compound; symmetry; theory; Ni-site bond length averaged over the 12 nearest neighbours [Å]
RuNiCo4; C2/m; DFT (PBEsol); 2.519